At the HISS level, PdB (#63) shows a lowest zone-center optical phonon frequency (negative if imaginary) of 169.2 1/cm.
According to rVV10, hafnium triselenide (#11) (-0.5% biaxial strain in the (001) plane) has a lowest zone-center optical phonon frequency (negative if imaginary) of 42.25 1/cm.
At the DFT-PBEsol level, Ge3Sn3C2 (R3m) shows a lowest zone-center optical phonon frequency (negative if imaginary) of 21.17 1/cm.
At the r2SCAN+D3(BJ) level, ZrSn2S5Se (P3m1) shows a lowest zone-center optical phonon frequency (negative if imaginary) of 22.68 1/cm.
According to DFT-PBEsol, CrVO4-type aluminum phosphate has a lowest zone-center optical phonon frequency (negative if imaginary) of 220.3 1/cm, an orientation-averaged phonon thermal conductivity at 300 K of 18.27 W/m·K and an isotropic average of the lattice thermal conductivity tensor at 300 K in the absence of isotopic disorder of 18.29 W/m·K.
At the DFT-r2SCAN level, Zn4HgTe5 (#160) (at 1 GPa) shows a lowest zone-center optical phonon frequency (negative if imaginary) of 20.00 1/cm.
At the SOGGA level, VZr2 (P6/mmm) shows a lowest zone-center optical phonon frequency (negative if imaginary) of 25.22 1/cm.
According to DFT-r2SCAN, SnCdK2S4 (#5) has a lowest zone-center optical phonon frequency (negative if imaginary) of 61.14 1/cm, a direction-averaged optical dielectric constant of 4.199 and a n_avg (long-wavelength limit, mean over directions) of 2.049.
At the r2SCAN+D3(BJ) level, YSeI (#59) shows a lowest zone-center optical phonon frequency (negative if imaginary) of 41.79 1/cm.
At the rVV10 level, Mo2TiSe6 (C2/m) shows a lowest zone-center optical phonon frequency (negative if imaginary) of -33.13 1/cm.
According to DFT-PBEsol, Sn2Rh (#140) (+3% biaxial strain in the (110) plane, other dimensions held) has a lowest zone-center optical phonon frequency (negative if imaginary) of 81.33 1/cm.
According to PET-OMat-S (machine-learned potential), Ga2FeSi (#194) (-3.6% biaxial strain in the (0001) plane, other dimensions held) has a lowest zone-center optical phonon frequency (negative if imaginary) of 110.0 1/cm.